Formula; Space group; Functional; Result
Cs2HgSn3S8; P2_12_12_1; DFT-PBEsol; "unit cell volume 1700 Å³; number of atoms in the cell 56; volume per atom 30.36 Å³"
Ta2TiNi; P4mm; DFT-PBEsol; unit cell volume (Z = 1) 62.04 Å³
Zr5Al3; P6_3/mcm; r²SCAN+rVV10; "volume of the conventional unit cell 331.2 Å³; number of formula units Z 2"
Zn4ZrSb2As2; P4/mmm; r²SCAN+SOC; "cell volume 202.7 Å³; number of formula units Z 1; volume per atom 22.52 Å³"
YInSc2B2N6; Cm; DFT-r2SCAN; "unit cell volume 272.5 Å³; number of atoms in the cell 24"
Cu2GaBSe4; I-4; DFT-r2SCAN; conventional cell volume (16 atoms) 308.6 Å³
RhPt4; I4/m; DFT-r2SCAN; unit-cell volume (Z = 2) 150.5 Å³
CaInAlCl2F4; C2; DFT-PBEsol; "cell volume 363.1 Å³; number of formula units Z 2"
LiAgF4; P21/c; DFT-r2SCAN; volume of the unit cell (24 atoms) 309.7 Å³
MgSiPBi; I2_12_12_1; AM05; "conventional cell volume 420.9 Å³; number of formula units Z 4"
Sr2Pd15Bi2; R-3m; DFT-r2SCAN; unit cell volume (hexagonal axes, 57 atoms) 1045 Å³
C15H10Cl3NO2; P-1; r²SCAN+rVV10; "cell volume 679.5 Å³; number of formula units Z 2"
HgCuSe2; P3m1; PET-OMAD-S (machine-learned potential); "unit-cell volume 189.5 Å³; number of formula units Z 2"
Fe3Ni; Cmmm; MACE-MPA-0 (machine-learned potential); "conventional cell volume 94.44 Å³; number of atoms in the cell 8"
ReMnPt4Ga2; R-3m; PET-OMat-S (machine-learned potential); "unit cell volume (hexagonal axes) 370.4 Å³; number of formula units Z 3"
LaSbO3; P21/m; DFT-PBE; unit cell volume (10 atoms) 165.1 Å³